RbBa2(N3)5 in P2/c, #13 | r2SCAN | electronic part of the relative permittivity (ε_el): 2.95 | ionic dielectric constant: 4.94 | refraction index: 1.72 | linear birefringence: 0.119 | reflectance in the transparent region below the gap: 0.070 | electronic contribution to the polarizability: 27.1 Å³ per formula unit
CsCu5Se3 in Pmma | r2SCAN shifted to the HSE06 gap | refractive index at 589 nm for light polarized along a: 3.81 | refractive index along the b axis at 589 nm: 3.21 | refractive index along the c axis at 589 nm: 2.78
Pm-3m ScPt3(110) on Fd-3m CoCr2O4(110), fit 2 | r2SCAN+rVV10 with HSE06 band edges (remark: this method failed a lab check: a barrier's change between two metals on one substrate) | φ_Bn: 1.98 eV | φ_Bp: 1.87 eV
Sc6BiAs3P2 in C2/m, #12 | r2SCAN | occupied As 4s band center relative to the Fermi level: -10.75 eV | per-atom electron population of the occupied As(4p) states: 4.1 | occupied As 4p band center relative to the Fermi level: -2.68 eV | per-atom electron population of the occupied P(3p) states: 4.1 | occupied P 3p band center relative to the Fermi level: -2.77 eV
Ni3Pt4Sn in I4/mmm | r2SCAN | net spin moment: 0.41 Bohr magnetons per atom
A15 Cr3Ga | BLYP | local spin moment on Cr: 0.00 μ_B
Zr6Co7Al16 in Fm-3m, #225 | r2SCAN | largest phonon frequency in the Brillouin zone: 402 cm^-1 | average phonon frequency ⟨ω⟩: 245 cm^-1 | first-moment Debye temperature: 471 K | maximum phonon gap: 23 cm^-1 | ZPE: 45.6 meV per atom | constant-volume specific heat capacity at 298 K: 0.458 J/(g K)
In2BNAs2 in Imm2 | PBEsol | formation energy: 0.04 eV/atom
CuAuAl in C2/m, #12 | r2SCAN | ω_p: 6.89 eV | r.m.s. Fermi speed: 10.2 ×10⁵ m/s | product of resistivity and mean free path: 10.9 ×10⁻¹⁶ Ω m² | ω_p,min: 6.31 eV | largest principal value of ω_p: 7.59 eV | electrical resistivity times electron mean free path (ρ·λ) for transport along the best axis: 8.94 ×10⁻¹⁶ Ω m²
AgZn2Ga in R3m | N12 | DOS near E_F (about ±0.2 eV): 0.281 states/eV per atom | avg. Fermi velocity v_F: 10.10 10⁵ m/s
Pt2ZrAl in P63/mmc, #194 | r2SCAN | volume-normalized absorption cross section of a small nanosphere in water (400–700 nm): 9.7 μm²/μm³ | volume-normalized absorption cross section of a small nanosphere in water (700–1350 nm): 7.2 μm²/μm³
Ca3Sn4 in Immm, #71 | r2SCAN | formation energy: -0.57 eV/atom
AgHg2BS4 in Pmn21, Ge on S's site | the study of a defect (r2SCAN, against HSE06's band edges) | ΔH_f of the defect at E_F = E_VBM + E_g/2 in its most favorable growth limit: 1.91 eV | mid-gap defect formation energy minimised over sites and allowed chemical potentials: 1.91 eV
WC-type ZrSe | r2SCAN | formation energy: -1.56 eV/atom
V12MoAl3 in Pmmm, #47 | r2SCAN | maximum sphere-projected spin moment: 0.41 μ_B
C4N5S3 in P-1, at 2 GPa | r2SCAN | DOS near E_F (about ±0.4 eV): 0.161 states/eV per atom
amorphous P14Sb34Te52 | r2SCAN with HSE06's shift (remark: a learned potential made the glass) | real part of the refractive index at 1550 nm: 4.937
Li2PtIn in F-43m, #216 | r2SCAN | unscreened free-electron (Drude) plasma energy: 7.21 eV | first (lowest) plasmon energy: 7.04 eV | LSPR quality factor −ε′/ε″ (λ = 633 nm): 2.3 | fraction of incident sunlight absorbed by an opaque specimen: 22 % | luminous transmittance of a 10 nm thick film: 50 % | average interband ε₂ between 800 and 2500 nm: 25
Rb2AcPuTe4 in P2/m, #10 | r2SCAN+rVV10 | energy above the hull (EAH): 7 meV per atom | cohesive energy of the solid: 4.00 eV/atom | theoretical density: 5.86 g/cm^3
BaCe2O4 in Pnma | r2SCAN | theoretical density: 6.58 g/cm^3 | E_hull (compound itself excluded from the hull): -35 meV per atom | cohesive energy of the solid: 6.48 eV/atom | total DOS at the Fermi energy: 0.05 per eV per atom
Be4P2S(101) surface in P42/nmc, #137 | r2SCAN+rVV10 | γ_surf: 0.98 J/m2
clinoenstatite (MgSiO3) in P21/c, at 300 K | r2SCAN | κ_L along a: 8.3 W m⁻¹ K⁻¹ | phonon thermal conductivity along b: 7.8 W m⁻¹ K⁻¹ | κ_lat (c axis): 11 W m⁻¹ K⁻¹; vs measured: MgSiO3 (enstatite, Pbca): thermal conductivity 4.34 W/(m K) (293 K)
ZnP2 in Pna21 | BEEF-vdW | electron effective mass m*: 0.53 mₑ
La2Zn4Al3Si in P-4m2, #115 | r2SCAN | interband imaginary permittivity ε″ at 3 eV: 17 | interband imaginary permittivity ε″ at 5 eV: 7.5